{"formula": "Y₄GeSb₂Se", "sg": "P2/m", "xc": "r²SCAN+rVV10", "ε_2^inter(3 eV)": 9.1, "ε_2^inter(5 eV)": 9.6}
{"formula": "LaAgAsF", "sg": "P4/nmm", "xc": "r2SCAN", "nearest-neighbour La–F distance [Å]": 2.60, "nearest-neighbour Ag–As distance [Å]": 2.75}
{"formula": "K₂Cu₂SSe", "sg": "Amm2", "xc": "TASK", "effective mass of electrons [mₑ]": 0.47}
{"formula": "NaGeN", "sg": "P63mc", "xc": "B3PW91", "calculated bandgap [eV]": 3.10}
{"formula": "SrCuSi", "sg": "P-6m2", "case": "on the lattice of SrGaSi", "xc": "r2SCAN", "ρ(300 K) [uOhm cm]": 20.9}
{"formula": "AuCu3-type UTl₃", "xc": "r2SCAN", "density of states at the Fermi level [per eV per atom]": 0.61}
{"formula": "YTeF", "sg": "P4/nmm", "case": "at T = 300 K", "xc": "r²SCAN+rVV10", "median v_g of heat-carrying phonons along the κ_max direction [km s⁻¹]": 2.1, "median lifetime of heat-carrying phonons along the direction of highest thermal conductivity [ps]": 2.9}
{"formula": "Hf3SiC", "sg": "Cmcm", "xc": "r2SCAN", "DOS at E_F with SOC [per eV per atom]": 0.48, "cohesive energy including spin-orbit coupling [eV per atom]": 6.94}
{"formula": "Sc₂PdAg", "sg": "P4/mmm", "xc": "PBEsol", "Debye temperature from elastic wave velocities [K]": 274.6}
{"formula": "Heusler Ni2MnGe", "sg": "Fm-3m", "case": "(111) surface, ending in half a plane of Mn over Ni", "xc": "r2SCAN", "Mn surface-atom displacement along the outward normal, referenced to the slab center [Å]": -0.06}
{"formula": "Ba2BePaS5", "sg": "P21", "xc": "r²SCAN+rVV10", "energy above hull (E_hull) [meV/atom]": 45, "cohesive energy (E_coh) [eV per atom]": 5.39, "density [g/cm³]": 4.79, "SOC-corrected formation energy [eV per atom]": -1.992}
{"formula": "KSc(SO₄)₂", "sg": "P3̄m1", "xc": "r2SCAN", "remark": "has imaginary modes", "most negative phonon frequency [cm^-1]": -79, "ω_max [cm^-1]": 1308, "highest longitudinal-optic mode frequency at the Brillouin zone centre [cm^-1]": 1308}
{"formula": "K₃Pa₂UN₆", "sg": "C2/m", "xc": "HSE06", "calculated minimum vertical gap between the valence and conduction bands [eV]": 3.04}
{"formula": "Li₅Sc₄NbRh₄CdSn₅", "sg": "I4̄", "xc": "r²SCANh, of the electrons alone, at long wavelengths", "refractive index n": 4.267, "birefringence magnitude": 0.010}
{"formula": "orthorhombic lead dibromide", "xc": "r²SCAN shifted to the HSE06 gap + spin-orbit coupling", "direct-transition absorption onset at α = 1 × 10⁴ cm⁻¹ [eV]": 3.48, "calculated optical absorption onset relative to E_g [eV]": 0.09, "direct-transition absorption onset at α = 10 × 10⁴ cm⁻¹ [eV]": 3.57, "absorption coefficient at 589 nm from direct transitions [per μm]": 0.00, "ideal solar cell efficiency for a 0.5 μm thick absorber with direct absorption only [%]": 1.3}
{"formula": "MgHg₂Se₂S", "sg": "Cmc2₁", "xc": "r²SCAN + spin-orbit coupling", "remark": "The undoped crystal's own electrons and holes change the coefficient by 10 μV/K or more up to 10¹⁸ per cm³ at 900 K, and the second set's often at heavier doping and lower temperature too. Those values hang on the gap, and on giving electrons and holes the same relaxation time. r2SCAN usually makes a gap too narrow. HSE06 gives these bands a gap of 1.21 eV", "intrinsic conductivity normalised by the relaxation time τ at 600 K [×10¹⁸ per Ω m s]": 0.0025, "intrinsic conductivity normalised by the relaxation time τ at 900 K [×10¹⁸ per Ω m s]": 0.056}
{"formula": "HfRhAl", "sg": "P6̄2m", "xc": "r2SCAN", "remark": "metallic, and in good metals electrons carry most of the heat", "ratio of bulk modulus to shear modulus": 3.19, "speed of longitudinal sound waves [km s⁻¹]": 4.83, "transverse sound velocity [km s⁻¹]": 2.27, "Debye-averaged speed of sound [km s⁻¹]": 2.56, "θ_Debye [K]": 297, "minimal lattice thermal conductivity (k_min) [W/m-K]": 0.80}
{"formula": "uranium nitride chloride", "sg": "P4/nmm", "case": "[001] axis strained uniaxially by +3%", "xc": "PBEsol", "avg. transverse strain ε_T [%]": -0.588}
{"formula": "trivanadium heptaoxide", "sg": "C2/c", "xc": "r²SCAN+U", "V/N [A^3/atom]": 12.2}
{"formula": "zinc dioxide", "sg": "Pa3̄", "case": "under uniaxial strain of +3% in the [110] direction, other dimensions fixed", "xc": "r2SCAN", "reflectance (589 nm) [%]": 11.19, "refractive index at 589 nm": 2.005, "589 nm extinction coefficient": 0.000, "refractive index at 193 nm": 2.489, "193 nm extinction coefficient": 0.392}
{"formula": "BiGaTeO6", "sg": "P312", "case": "Sb on Te's site, in the growth that favours it most", "xc": "r²SCAN with HSE06 band edges", "E_f(q = 0, E_F = E_VBM) [eV]": 1.77, "E_f(q = -1, E_F = E_VBM) [eV]": 1.78}
{"formula": "SrZn₆", "sg": "Pnma", "xc": "r2SCAN", "Sr 4d projected DOS at the Fermi level (states/eV per Sr atom)": 0.54, "Zn 3d projected DOS at the Fermi level (states/eV per Zn atom)": 0.007}
{"formula": "RbNa2P", "sg": "R-3m", "xc": "BEEF-vdW", "minimum optical phonon frequency ω_min at the Γ point (imaginary modes negative) [cm^-1]": 50.53}
{"formula": "BaTeBr₆", "sg": "C2/m", "xc": "PET-MAD-S 1.6 (machine-learned potential)", "V/N [A^3/atom]": 36.2}